{"compound": "nickel germanide Ni2Ge", "space_group": "P63/mmc", "system": "(0001) plane strained biaxially by -1%", "method": "DFT-LDA", "density of states within about 0.2 eV of the Fermi energy [states/eV per atom]": 0.573, "elastic strain energy [meV per atom]": 3.637, "mean biaxial stress (tension positive) [GPa]": -4.997}
{"compound": "non-crystalline 44.9B2O3·31.9SiO2·23.2ZnO", "method": "r2SCAN meta-GGA", "remark": "a learned potential made the glass", "DC dielectric constant": 4.564}
{"compound": "Ga2AlN2P", "space_group": "P3m1", "system": "(11-20) plane strained biaxially by -2%", "method": "DFT (PBEsol)", "remark": "doubtful", "electron-phonon coupling constant λ": 0.244, "mean free path of electrons at 300 K [nm]": 15.79}
{"compound": "barium cobalt fluoride Ba2Co3F10", "space_group": "C2/m", "method": "r2SCAN+U", "C11 [GPa]": 140, "C12 [GPa]": 58.4, "C13 [GPa]": 51.7, "C22 [GPa]": 113, "C23 [GPa]": 57.3, "C33 [GPa]": 97.2}